DFT results

Crystal & Symmetry & Method & Result \\
\hline
ScAuSn4 & R3m & PBEsol & unit cell volume (hexagonal axes) 1026 Å³; number of atoms in the cell 36 \\
M'-YTaO4 & P2/c & HSE06 & volume of the unit cell (Z = 2) 147.1 Å³ \\
Cd3Hg2Te5 & R3m & HSE06 & unit-cell volume (hexagonal axes) 1060 Å³; number of formula units Z 3 \\
KLiMg3O4 & Cm & HSE06 & cell volume V (18 atoms) 222.0 Å³ \\